Computed values

| compound | space group | functional | result |
|---|---|---|---|
| ScCeI6 | P-31m | r2SCAN+rVV10 | in-plane electron effective mass m*ab 11 m0; effective mass of electrons along the crystallographic c axis 9.1 m0 |
| Tl4ScPu3S8 | R-3m | r2SCAN+rVV10 | in-plane electron effective mass m*ab 6.5 m0 |
| Ag2TaV2S6 | P-1 | r2SCAN | conduction-band effective mass at 26° from [1−10] 2.4 m0; electron effective mass me* (14° off the b-axis) 4.2 m0; electron m* at 16° relative to the a–b plane normal 7.4 m0 |
| KAs2Se4 | P-1 | r2SCAN+rVV10 | conduction-band effective mass at 4° from [1−11] 0.27 m0; conduction-band effective mass at 15° from [110] 0.81 m0; conduction-band effective mass at 22° from [1−1−1] 2.4 m0 |